## Co5P3Y [Pnma, No. 62]
DFT-r2SCAN results
remark: the magnetic order is undecided
net magnetic moment: 0.00 μB per formula unit

## 1T-Se2V [P-3m1, No. 164]
DFT-PBEsol results
remark: in its own antiferromagnetic order
magnetic moment: 0.00 μB/formula unit

## FeMoO6Ra2 [I4/mmm, No. 139]
DFT-r2SCAN results
remark: the magnetic order is undecided
net magnetic moment: 4.0 μB/formula unit

## Cd4OF6 [P-43m]
DFT-r2SCAN results
net moment: 0.00 μB/formula unit